Simulation summary

formula & symmetry & system & method & remark & result \\
\hline
lanthanum(III) tungstate & C2/c & - & DFT-r2SCAN & - & one-dimensional rms displacement of La atoms at 0 K 0.034 Å; one-dimensional rms displacement of W atoms at 0 K 0.031 Å; one-dimensional rms displacement of O atoms at 0 K 0.062 Å \\
ordered Hg0.5Zn0.5Se & I-42d & Se on the Hg site (Se_Hg) & r2SCAN+rVV10 with HSE06 band edges & further charges may be stable & E(+/2+) - E_VBM 0.02 eV; E_CBM - E(+/2+) 0.98 eV; E(0/+) - E_VBM 0.29 eV; E_CBM - E(0/+) 0.71 eV \\
V6WRh & Cmmm & - & DFT-r2SCAN & - & elastic constant C44 107 GPa; elastic constant C55 59.5 GPa; elastic constant C66 46.1 GPa \\
LaAg2 & Imma & (001) surface, ending in 2 Ag over La & DFT-r2SCAN & - & γ_surf 1.01 J m-2 \\
NaY2BiO6 & R3 & - & r2SCAN shifted to the HSE06 gap & - & photon energy at which the direct absorption coefficient reaches 1 μm⁻¹ 3.58 eV; calculated excess of the optical onset over the energy gap 0.13 eV; photon energy at which the direct absorption coefficient reaches 10 μm⁻¹ 3.93 eV; direct absorption coefficient at 589 nm 0.00 per μm; theoretical maximum power conversion efficiency of a 0.5 μm thick solar cell from direct absorption 0.9 % \\
Pb3CdCl8 & C222 & - & r2SCAN+rVV10 & - & electron effective mass along c 0.33 m0; effective mass of electrons along the crystallographic a axis 0.35 m0; me* along b 1.9 m0 \\
Ta4Au & Fmmm & ε_biax = -3% in the (010) plane, all other strains zero & DFT-PBEsol & - & lowest q = 0 optical phonon frequency ν_opt (minus sign if imaginary) 21.89 1/cm \\
Rb(O2)2 & Cmce & - & DFT-r2SCAN & - & free-carrier plasma energy without interband screening 1.04 eV; minimum principal-axis bare plasma energy ħω_p,min 0.37 eV; lowest bulk plasmon energy 1.65 eV; optical transparency window width ΔE above the plasmon 4.30 eV; solar absorptance of an opaque sample 82 %; luminous transmittance T_lum for a 10 nm thin film 100 % \\
Ag3SeF & R3 & - & DFT-r2SCAN & - & nearest-neighbour Ag–F distance 2.28 Å; nearest-neighbour Ag–Se distance 2.61 Å \\
SrPd6SiAs3 & P-6m2 & - & DFT-r2SCAN & - & energy width ΔE of the hyperbolic window 0.00 eV; absorptive part ε2 of the interband dielectric function averaged from 800 to 2500 nm 44 \\
lanthanum monogermanide & Cmcm & - & DFT-r2SCAN & - & elastic constant C44 29.2 GPa; elastic constant C55 71.5 GPa; elastic constant C66 38.3 GPa \\
Y2ZrP3 & I4/mmm & - & DFT-r2SCAN & metallic, and in good metals electrons carry most of the heat & B/G 1.43; longitudinal wave velocity 6.56 km s⁻¹; transverse sound velocity 3.94 km s⁻¹; Debye-averaged speed of sound 4.36 km s⁻¹; Debye temperature 469 K; lower limit of lattice thermal conductivity 1.0 W/m-K \\
Cu2ZnSiS2Se2 & Fmm2 & at a pressure of 4 GPa & SevenNet-l3i5 (machine-learned potential) & - & lowest q = 0 optical phonon frequency ν_opt (minus sign if imaginary) 60.13 1/cm \\
C12H30IN6NaO6 & R-3 & - & r2SCAN+rVV10 & - & hole eff. mass (ab plane) 15 m0; mh* (∥ c) 16 m0 \\
CaIn2I2Br2 & C2/m & - & DFT-HSE06 & - & calculated direct gap Eg^dir 3.50 eV; calculated SOC-corrected band gap 3.18 eV; calculated min. direct gap (incl. SOC) 3.40 eV \\
praseodymium orthoborate & Pnma & - & DFT-r2SCAN & - & mean Bader charge on praseodymium atoms 2.32 e; mean Bader charge on boron atoms 2.40 e; mean Bader charge on oxygen atoms -1.57 e \\
ScRhTe & F-43m & calculated at 600 K & DFT-r2SCAN & - & phonon frequency below which 50% of the heat is carried 68 1/cm; phonon frequency below which 90% of the heat is carried 117 1/cm \\
Cs2K2RuO4 & C2/m & - & DFT-r2SCAN & - & nearest-neighbour Ru–O distance 1.89 Å; nearest-neighbour K–O distance 2.61 Å; nearest-neighbour Cs–O distance 2.98 Å \\
BiNi2ScO6 & R3 & - & r2SCAN+U & - & bulk elastic modulus 171 GPa \\
CaAlNO & Pmc21 & - & r2SCAN+D3(BJ)-ATM & - & directional harmonic mean hole mass ⟨1/mh*⟩⁻¹ 1.211 m0 \\
BaGa(BO3)F2 & P63/m & - & DFT-r2SCAN & - & Ba c-axis RMS displacement at 298 K 0.089 Å; square root of the mean-square displacement (MSD) of Ba along an axis normal to c at 298 K 0.091 Å; Ga c-axis RMS displacement at 298 K 0.087 Å; square root of the mean-square displacement (MSD) of Ga along an axis normal to c at 298 K 0.071 Å; B c-axis RMS displacement at 298 K 0.095 Å; square root of the mean-square displacement (MSD) of B along an axis normal to c at 298 K 0.071 Å \\
HfTa2B6 & P6/mmm & - & DFT-r2SCAN & - & real part of the dielectric function at 633 nm -12; dielectric loss factor ε″ at 633 nm wavelength 15 \\
Rb2MnSc2Te6 & C2/m & - & r2SCAN+rVV10 & - & magnetisation μ0M 0.093 T; spin polarisation at the Fermi level 75 % \\
CsRbHfTe3 & C2/c & - & r2SCAN+rVV10 & - & mean Bader charge on cesium atoms 0.78 e; mean Bader charge on rubidium atoms 0.79 e; mean Bader charge on hafnium atoms 1.82 e; mean Bader charge on tellurium atoms -1.13 e \\
C15 ZrCr2 & - & - & DFT-r2SCAN & - & spin moment of chromium 2.65 μ_B \\
Mg3PtAl3Sn2 & P-62m & - & DFT-r2SCAN & - & N(EF) including spin-orbit coupling 0.15 per eV per atom \\
C14H16N2O2 & P21 & - & DFT-HSE06 & - & calculated direct gap Eg^dir 4.26 eV; calculated SOC-corrected band gap 4.22 eV \\
Dy4SnTe3 & I4/mmm & - & r2SCAN+rVV10 & - & formation energy per atom -1.46 eV per atom \\
EuMgPd & Pnma & - & DFT-r2SCAN & - & mean Bader charge on europium atoms 1.17 e; mean Bader charge on magnesium atoms 1.29 e; mean Bader charge on palladium atoms -2.46 e \\
sodium zinc arsenate & I-4 & uniaxial [100] strain of -2% & DFT-r2SCAN & - & lowest q = 0 optical phonon frequency ν_opt (minus sign if imaginary) 118.6 1/cm; mean electronic dielectric constant ε∞ 2.743; polarization-averaged long-wavelength refractive index 1.656 \\
beta-Si3N4 & P63/m & Ti on Si's site next to a vacancy of N & DFT-HSE06 & another spin is within 0.1 eV & total magnetic moment in charge state -3 2 μ_B \\
CoPt3 & I4/mmm & - & DFT-r2SCAN & - & elastic constant C11 326 GPa; elastic constant C12 206 GPa; elastic constant C13 196 GPa; elastic constant C33 341 GPa; elastic constant C44 115 GPa; elastic constant C66 122 GPa \\